Calculated properties

Cu2MgO4 [Fd-3m] by DFT (r2SCAN) → nearest-neighbour bond length d(Mg–O) 1.96 angstrom, nearest-neighbour bond length d(Cu–O) 1.98 angstrom
monoclinic Ca6Se5S [C2/m, monoclinic] by r2SCAN+rVV10 → mean atomic volume 25 Å^3/atom
cubic Y3Ni6Al2 [Im-3m, cubic] by DFT (r2SCAN) → N(EF) 0.55 per eV per atom
Zn3B7O13F boracite by DFT (r2SCAN) → me* 0.69 mₑ
tetragonal Fe5Co2Al7 [P4/mmm, tetragonal] by DFT (r2SCAN) → maximum on-site magnetic moment 2.19 Bohr magnetons, volume magnetization μ0M 0.00 T, spin polarization ratio at the Fermi energy (absolute value) 0.00 %, magnetic energy difference ΔE = E_other − EFM (lowest-energy other order) -55 meV per magnetic atom
tetragonal MnIrO4 [I4_1md, tetragonal] by r2SCAN+U → CIE L* 58, CIE a* -3, b* -4, colour coordinate C* (CIELAB) 5
SrNiNpS3 [Cmcm] by DFT (r2SCAN) → NV (300 K) 7.9e+19 cm^-3, energy offset ΔE to the next same-spin valence band 0.00 eV, energy distance to the opposite-spin VBM 0.25 eV
monoclinic K2Ce2CoO6 [C2/m, monoclinic] by hybrid DFT (HSE06) → computed band gap 3.5 eV